DFT results

## InIrSe3 (R-3), electrons
HSE06+SOC results
Seebeck coefficient α for a doping density of 1e+18/cm³ at 300 K: -252 μV/K
Seebeck coefficient α for a doping density of 1e+19/cm³ at 300 K: -95 μV/K
Seebeck coefficient α for a doping density of 1e+20/cm³ at 300 K: -33 μV/K

## SrAg6P2 (P4/mmm)
DFT-r2SCAN results
P–P nearest-neighbor distance: 2.26 Å
NN Ag–P separation: 2.66 Å
Ag–Ag nearest-neighbor distance: 2.91 Å
NN Sr–P separation: 3.18 Å